1. K2Sb2STe2Se in P1: AM05 hole mass (harmonic mean over directions) 0.651 m_e
2. Zn2SiGeSb4 in I-4: hybrid DFT (HSE06) hole mass (harmonic mean over directions) 0.114 m_e, energy of mixing from ZnGeSb2 and ZnSiSb2 in the I-42d structure 0.162 meV/atom
3. SnPbMg2Se2Te2 in P3m1, 1 + 1 superlattice: DFT (r2SCAN) hole mass (harmonic mean over directions) 0.534 m_e
4. Sr2MoWO8 in I-4: DFT (PBEsol) hole mass (harmonic mean over directions) 2.425 m_e, shear modulus (Hill average) 33.00 GPa, Young's modulus (Hill average) 85.86 GPa, highest zone-centre vibration of the computed cell 913.6 cm⁻¹, energy of mixing from SrWO4 and SrMoO4 in the I41/a structure 0.170 meV/atom, Poisson's ratio (Hill average) 0.301
5. Pb3ZnS2Te2 in P3m1: AK13 hole mass (harmonic mean over directions) 0.870 m_e
6. AlPOTe2Se in P1: mBEEF hole mass (harmonic mean over directions) 1.120 m_e, energy of mixing from AlPOSe3 and AlPOTe3 in the P1 structure 7.554 meV/atom
7. Lu3CuO6 in P-1: DFT (r2SCAN) (remark: doubtful) hole mass (harmonic mean over directions) 1.327 m_e
8. C10H4Cl2N2S in P-1, at a pressure of 3 GPa: DFT (LDA) (remark: doubtful) hole mass (harmonic mean over directions) 1.194 m_e
9. Ba2SrZnS4 in Cmmm: DFT (PBEsol) (remark: doubtful) hole mass (harmonic mean over directions) 0.488 m_e
10. Na2ZrF6 in P-31m: DFT (PBEsol) (remark: doubtful) hole mass (harmonic mean over directions) 8.413 m_e
11. Li5SbO5 in C2/m, constrained to the Li5BiO5 lattice: DFT (LDA) (remark: doubtful) hole mass (harmonic mean over directions) 2.268 m_e
12. C6H16O4P2 in P-1: HSE06+D3(BJ) (remark: doubtful) hole mass (harmonic mean over directions) 1.558 m_e